First-principles data

At the r²SCAN level, Ge2N2O [Cmc21] (remark: signs depend on the cell's orientation) shows a 23 component of the linear electro-optic tensor r of -1.57 pm/V, a 33 component of the linear electro-optic tensor r of 1.39 pm/V, a 13 component of the linear electro-optic tensor r of -0.82 pm/V, a 51 component of the linear electro-optic tensor r of -0.70 pm/V and a 42 component of the linear electro-optic tensor r of -0.65 pm/V.

At the r²SCAN level, F7ScSn [P21] (remark: signs depend on the cell's orientation) shows a 41 component of the linear electro-optic tensor r of 0.09 pm/V and a 63 component of the linear electro-optic tensor r of 0.03 pm/V.